Simulation summary

When CaSr2SbBrCl2 (space group #123) is calculated with PBEsol+D3, the volume of the unit cell (Z = 1) is 230.2 Å³.